Within r²SCAN+rVV10, titanium(IV) sulfide (P-3m1, #164) is found to have a volume of the conventional unit cell (Z = 1) of 57.69 Å³. PdPtAg<sub>2</sub> (P6<sub>3</sub>/mmc, #194) was studied in r²SCAN, where its volume of the conventional unit cell equals 127.8 Å³ and its number of formula units Z equals 2. Within GGA-PBEsol, Y2VAsO8 (I-4m2) is found to have a volume of the conventional unit cell of 315.0 Å³ and a number of formula units Z of 2. Within PET-OMAD-S (machine-learned potential), Hf3AlN (Cmcm) is found to have a volume of the conventional unit cell (20 atoms) of 327.4 Å³. Within r²SCAN, Ca4MgO5 (C2/m) is found to have a volume of the conventional unit cell of 258.4 Å³, a number of atoms in the cell of 20 and a volume per atom of 12.92 Å³. Within r²SCAN, platinum monogermanide (I-4m2, #119) is found to have a volume of the conventional unit cell of 68.10 Å³ and a number of formula units Z of 2. Within HSE, perovskite LiNiH<sub>3</sub> is found to have a volume of the conventional unit cell (5 atoms) of 33.14 Å³. LaV3SiBi (Pmmn) was studied in r²SCAN, where its volume of the conventional unit cell equals 997.4 Å³ and its number of formula units Z equals 8. Within GGA-PBE, Tm<sub>3</sub>Co<sub>6</sub>Sn<sub>5</sub> (Immm, #71) is found to have a volume of the conventional unit cell of 507.9 Å³ and a number of atoms in the cell of 28. Within MACE-MPA-0 (machine-learned potential), BaPS<sub>3</sub> (P2<sub>1</sub>/c, #14) is found to have a volume of the conventional unit cell (20 atoms) of 542.4 Å³. Within GGA-PBEsol, AgZn<sub>2</sub>GaS<sub>2</sub>Se<sub>2</sub> (Cm, #8) is found to have a volume of the conventional unit cell of 348.2 Å³ and a number of atoms in the cell of 16. Hg<sub>2</sub>Pd<sub>3</sub> (C2/m, #12) was studied in MACE-MPA-0 (machine-learned potential), where its volume of the conventional unit cell (Z = 2) equals 175.7 Å³. Mo<sub>3</sub>Se<sub>4</sub> (R-3, #148) was studied in r²SCAN, where its volume of the conventional unit cell (hexagonal axes, Z = 6) equals 932.0 Å³ and its volume per atom equals 22.19 Å³. Ti<sub>4</sub>NbC<sub>4</sub>N (C2/m, #12) was studied in r²SCAN, where its volume of the conventional unit cell (Z = 2) equals 204.8 Å³. Within r²SCAN+rVV10, strontium chlorate (Fdd2, #43) is found to have a volume of the conventional unit cell of 1081 Å³ and a number of atoms in the cell of 72. Within r²SCAN, filled skutterudite LaOs4P12 (Im-3) is found to have a volume of the conventional unit cell of 533.5 Å³, a number of formula units Z of 2 and a volume per atom of 15.69 Å³. Within PBE+U, Eu<sub>3</sub>CrB<sub>7</sub> (Cmcm, #63) is found to have a volume of the conventional unit cell of 560.1 Å³ and a number of formula units Z of 4. Ti5VCo4 (P4/mmm) was studied in r²SCAN, where its volume of the conventional unit cell equals 137.1 Å³, its number of atoms in the cell equals 10 and its volume per atom equals 13.71 Å³. Ca2Cu3O4Cl2 (I4/mmm) was studied in LDA, where its volume of the conventional unit cell equals 324.5 Å³ and its number of atoms in the cell equals 22. SrTiF6 (Fm-3m) was studied in GGA-PBEsol, where its volume of the conventional unit cell equals 625.3 Å³, its number of atoms in the cell equals 32 and its volume per atom equals 19.54 Å³. Within LDA, WMoS<sub>4</sub> (P-6m2, #187) is found to have a volume of the conventional unit cell of 102.1 Å³ and a number of formula units Z of 1. Within r²SCAN, SrRu<sub>4</sub>O<sub>12</sub> (P2/m, #10) is found to have a volume of the conventional unit cell (17 atoms) of 246.3 Å³ and a volume per atom of 14.49 Å³. Within r²SCAN+D3(BJ), HfTaW<sub>6</sub>S<sub>12</sub>Se<sub>4</sub> (Imm2, #44) is found to have a volume of the conventional unit cell of 919.6 Å³ and a number of formula units Z of 2. Within r²SCAN, Y<sub>5</sub>SnS<sub>4</sub> (I4/m, #87) is found to have a volume of the conventional unit cell of 460.6 Å³, a number of formula units Z of 2 and a volume per atom of 23.03 Å³.